Calculated properties

| crystal | space group | system | theory | remark | result |
|---|---|---|---|---|---|
| CsGaHfCl6 | P-31c | - | r²SCAN+rVV10 | - | electric field gradient (EFG) Vzz at chlorine nuclei 5.65 ×10²¹ V/m²; EFG asymmetry parameter η at the Cl site 0.56; magnitude of the Cl quadrupole coupling constant 11.2 MHz; highest-frequency Cl NQR line 5.87 MHz |
| Au2SbS2 | C2/m | holes | r²SCAN with spin–orbit coupling | The undoped crystal's own electrons and holes change the coefficient by 10 μV/K or more up to 10¹⁸ per cm³ at 600 K and up to 10¹⁹ at 900 K, and the second set's often at heavier doping and lower temperature too. Those values, of which some even have their sign reversed, hang on the gap, and on giving electrons and holes the same relaxation time. r2SCAN usually makes a gap too narrow. HSE06 gives these bands a gap of 1.18 eV | (PF/τ)_max (300 K) 12 ×10¹⁰ W/(m K² s); (PF/τ)_max (600 K) 29 ×10¹⁰ W/(m K² s); (PF/τ)_max (900 K) 39 ×10¹⁰ W/(m K² s) |
| AcPuTe2 | R-3m | - | r²SCAN+rVV10 | - | modulus of the Pu atomic spin moment with SO coupling 5.18 Bohr magnetons; spin contribution to the total magnetic moment with SOC 5.68 μB per formula unit |
| Ca2IrRh3 | R-3m | - | DFT (PBEsol) | - | near-Fermi-level density of states (DOS, window half-width ≈ 0.4 eV) 1.056 states/eV per atom |
| LaCuO3 | P21/c | - | DFT (r2SCAN) | - | hull distance 130 meV atom⁻¹; atomisation energy per atom 5.41 eV/atom; ρ 5.55 g/cm^3 |
| CaSn(SO4)3 | R3c | - | r²SCAN shifted to the HSE06 gap | - | long-wavelength index of refraction 1.56; ε∞ 2.42; real refractive index (589 nm) 1.57; Δn(λ → ∞) 0.000; birefringence value (Δn) at λ = 589 nm 0.000; constringence 63 |
| C8H16CoO12 | P-1 | - | r²SCAN+U+rVV10 | - | hydrostatic pressure coefficient of the energy gap -106 meV/GPa; calculated hydrostatic deformation potential of the gap (dE_g/dlnV) 2.21 eV; calculated slope of the minimum direct gap vs. ln(V/V0) 1.97 eV; logarithmic derivative of the magnetic moment with respect to volume 0.00; bulk modulus (K) 20.8 GPa |
| ZnBe4O5 | Imm2 | - | DFT (r2SCAN) | - | mean atomic volume 7.7 Å^3/atom |
| I-42m Ag2BaGeS4(001) on P2/c MgWO4(010) | - | - | r²SCAN+rVV10 | - | interfacial work of separation 0.49 J/m²; shortest film–substrate distance 2.61 Å; dipole-induced potential shift at the interface -0.15 eV |
| Y3IrAg2In3 | P-62m | 193Ir Mössbauer spectrum | DFT (r2SCAN) | - | Ir isomer shift relative to Ir metal 0.43 mm/s |
| Cu2InCrO4 | P-3m1 | - | hybrid DFT (HSE06) | - | largest absolute integrated magnetization in any Cr atomic sphere 2.56 Bohr magnetons |
| Y2Rh3Ge | R-3m | - | DFT (r2SCAN) | - | shear elastic modulus 55 GPa; Young's modulus of elasticity 147 GPa |
| ZnSnVF6 | P-31c | - | r²SCAN+U | - | NV (300 K) 9.1e+20 cm⁻³; splitting between the top valence band and the next same-spin band 0.00 eV; energy distance to the opposite-spin VBM 2.27 eV |
| Ba4Co2S4I5 | I4/m | - | r²SCAN+rVV10 | - | closest Co–S contact distance 2.20 Å; closest Ba–S contact distance 3.14 Å; closest Ba–I contact distance 3.53 Å |
| LaFeRhGe2 | I-4m2 | - | DFT (r2SCAN) | - | E_f -0.69 eV/atom |
| Y2SeS2 | Immm | - | r²SCAN+rVV10 | - | mean atomic volume 27.3 Å^3/atom |